Computed values

formula  symmetry  system  functional  remark  result
CaZrV2O8  I-4m2  Ho incorporated on the Ca sublattice  HSE06 hybrid DFT  further charges may be stable; 4f levels left out  donor level (+1/0) above Ev 3.44 eV; donor level (+1/0) below Ec 0.54 eV
SrCa2Te3  Immm  H in an interstitial position  DD-RSH-CAM  -  transition level (+1/−1) above Ev 1.34 eV; transition level (+1/−1) below Ec 1.43 eV
chalcopyrite ZnSiSb2  -  Si self-interstitial  r2SCAN+rVV10 with HSE06 band edges  -  double acceptor level (−1/−2) above Ev 0.80 eV; double acceptor level (−1/−2) below Ec 0.38 eV
SrB2S4  P21/c  missing B atom, site 4e at 0.47 0.58 0.57  HSE06 hybrid DFT  -  transition level (−1/−3) above Ev 2.29 eV; transition level (−1/−3) below Ec 1.53 eV
amorphous Si40N40O20  -  Te incorporated on the Si site, mean over sites  HSE06 hybrid DFT  this method failed its lab check in oxides; a learned potential made the glass; often metastable  double donor level (+2/+1) above Ev -0.13 eV; double donor level (+2/+1) below Ec 4.81 eV; transition level (+2/0) above Ev 0.14 eV; transition level (+2/0) below Ec 4.55 eV
amorphous Al42.86N14.29O42.86  -  Ni incorporated on the Al site, mean over sites  HSE06 hybrid DFT  this method failed its lab check in oxides; a learned potential made the glass; often metastable  double acceptor level (−1/−2) above Ev 4.49 eV; double acceptor level (−1/−2) below Ec 0.08 eV
Cu2HgGeTe2Se2  C2  Al incorporated on the Ge sublattice  r2SCAN+rVV10 with HSE06 band edges  -  acceptor level (0/−1) above Ev 0.06 eV; acceptor level (0/−1) below Ec 0.36 eV
CaBi2HfO6  R3  missing O atom, site 9b at 0.03 0.75 0.61  r2SCAN with HSE06 band edges  further charges may be stable  transition level (+2/0) above Ev 2.61 eV; transition level (+2/0) below Ec 1.68 eV
Li5NbO5  C2/m  O vacancy, site 4i at 0.16 0 0.82  HSE06 hybrid DFT  further charges may be stable  double donor level (+2/+1) above Ev 4.00 eV; double donor level (+2/+1) below Ec 0.63 eV; donor level (+1/0) above Ev 4.32 eV; donor level (+1/0) below Ec 0.31 eV
Ba2GaGeN  P21/m  Er incorporated on the Ba sublattice, site 2e at 0.2 0.25 0.96  r2SCAN+rVV10 with HSE06 band edges  4f levels left out  donor level (+1/0) above Ev 0.37 eV; donor level (+1/0) below Ec 0.01 eV
Ca2Ge  Pnma  Ca vacancy, site 4c at 0.02 0.25 0.18  r2SCAN with HSE06 band edges  -  acceptor level (0/−1) above Ev 0.01 eV; acceptor level (0/−1) below Ec 0.73 eV; double acceptor level (−1/−2) above Ev 0.04 eV; double acceptor level (−1/−2) below Ec 0.70 eV
BiScTe3  R3m  V on Sc's site  r2SCAN+rVV10 with HSE06 band edges  -  acceptor level (0/−1) above Ev 0.24 eV; acceptor level (0/−1) below Ec 1.05 eV
Rb2NaAl6F21  C2  Mg on Al's site, site 4c at 0.19 0.72 0.31  HSE06 hybrid DFT  further charges may be stable; By its imaginary polar vibration the perfect crystal would distort at 0 K, and these numbers are for the undistorted form  acceptor level (0/−1) above Ev 1.35 eV; acceptor level (0/−1) below Ec 8.22 eV
rutile GeO2  P42/mnm  defect pair of Si incorporated on the Ge sublattice and a missing Ge atom  PBE0  Si_Ge–v_Ge(+2) can rearrange into a lower defect; the host may rearrange around Si_Ge–v_Ge(0); Si_Ge–v_Ge can rearrange into a lower defect  transition level (+2/0) above Ev 0.50 eV
monoclinic HfO2  P21/c  defect pair of N incorporated on the O sublattice and H in an interstitial position  HSE06 hybrid DFT  the host may rearrange around N_O–H_i(+5); N_O–H_i(+5) may not be converged  transition level (+5/+2) above Ev 0.98 eV; transition level (+5/+2) below Ec 4.71 eV
chalcopyrite ZnSiP2  -  missing P atom  r2SCAN with HSE06 band edges  -  donor level (+1/0) above Ev 0.97 eV; donor level (+1/0) below Ec 1.02 eV; acceptor level (0/−1) above Ev 1.28 eV; acceptor level (0/−1) below Ec 0.71 eV
BaIn2O4  P21/c  O self-interstitial  r2SCAN with HSE06 band edges  further charges may be stable  transition level (0/−2) above Ev 1.82 eV; transition level (0/−2) below Ec 0.88 eV
Ga2TeSe2  I41md  F incorporated on the Se sublattice  r2SCAN+rVV10 with HSE06 band edges  -  transition level (+1/−1) above Ev 1.23 eV; transition level (+1/−1) below Ec 1.30 eV
KNaSmTaO5  P4/nmm  Ni incorporated on the Ta sublattice  HSE06 hybrid DFT  4f levels left out  acceptor level (0/−1) above Ev 0.99 eV; acceptor level (0/−1) below Ec 4.09 eV; double acceptor level (−1/−2) above Ev 2.32 eV; double acceptor level (−1/−2) below Ec 2.76 eV; triple acceptor level (−2/−3) above Ev 3.45 eV; triple acceptor level (−2/−3) below Ec 1.62 eV
Mg2AsN3  Cmc21  Si incorporated on the As sublattice  HSE06 hybrid DFT  further charges may be stable  acceptor level (0/−1) above Ev 0.88 eV; acceptor level (0/−1) below Ec 3.23 eV
wurtz-stannite Cu2CdSiSe4  -  In incorporated on the Cd sublattice  r2SCAN with HSE06 band edges  -  donor level (+1/0) above Ev 1.33 eV; donor level (+1/0) below Ec 0.23 eV; acceptor level (0/−1) above Ev 1.46 eV; acceptor level (0/−1) below Ec 0.11 eV
Sr2Ge3O8  C2/m  vanadium incorporated on the Ge sublattice, site 4h at 0 0.26 0.5  HSE06 hybrid DFT  -  donor level (+1/0) above Ev 1.61 eV; donor level (+1/0) below Ec 3.05 eV; acceptor level (0/−1) above Ev 3.32 eV; acceptor level (0/−1) below Ec 1.35 eV
Y4Hf3O12  P-1  Y self-interstitial  r2SCAN with HSE06 band edges  further charges may be stable  transition level (+3/+1) above Ev 4.65 eV; transition level (+3/+1) below Ec 1.47 eV
4H-SiC  P63mc  defect pair of Ge incorporated on the Si sublattice and a C self-interstitial  HSE06 hybrid DFT  -  double acceptor level (−1/−2) above Ev 2.84 eV; double acceptor level (−1/−2) below Ec 0.30 eV
Ti2O(PO4)2  P-1  vanadium incorporated on the Ti sublattice, site 2i at 0.14 0.38 0.31  HSE06 hybrid DFT  -  donor level (+1/0) above Ev 2.33 eV; donor level (+1/0) below Ec 2.47 eV; acceptor level (0/−1) above Ev 3.43 eV; acceptor level (0/−1) below Ec 1.37 eV
monoclinic Ga2O3  -  defect pair of a missing Ga atom and a missing O atom  PBE0  v_Ga–v_O can rearrange into a lower defect  acceptor level (0/−1) above Ev 2.24 eV
SrP2  P21/c  N on P's site, site 4e at 0.29 0.63 0.93  HSE06 hybrid DFT  -  donor level (+1/0) above Ev 0.02 eV; donor level (+1/0) below Ec 1.43 eV; transition level (0/−2) above Ev 1.43 eV; transition level (0/−2) below Ec 0.02 eV
baddeleyite-type TiO2  P21/c  interstitial O  r2SCAN with HSE06 band edges  -  double donor level (+2/+1) above Ev 0.85 eV; double donor level (+2/+1) below Ec 2.99 eV; donor level (+1/0) above Ev 1.26 eV; donor level (+1/0) below Ec 2.57 eV; transition level (0/−2) above Ev 2.12 eV; transition level (0/−2) below Ec 1.71 eV
Ca2Ti3O8  C2/m  Al incorporated on the Ti sublattice, site 2a at 0 0 0  HSE06 hybrid DFT  -  acceptor level (0/−1) above Ev 0.98 eV; acceptor level (0/−1) below Ec 3.44 eV
ordered Hg0.5Zn0.5Te  P-4m2  missing Zn atom  HSE06 hybrid DFT  further charges may be stable  transition level (0/−2) above Ev 0.23 eV; transition level (0/−2) below Ec 0.74 eV
CuP2Se  Pbca  Sb incorporated on the Se sublattice  HSE06 hybrid DFT  -  acceptor level (0/−1) above Ev 0.31 eV; acceptor level (0/−1) below Ec 1.15 eV
ordered Mg0.5Zn0.5S  P-4m2  H in an interstitial position  DD-RSH-CAM  -  transition level (+1/−1) above Ev 2.99 eV; transition level (+1/−1) below Ec 1.72 eV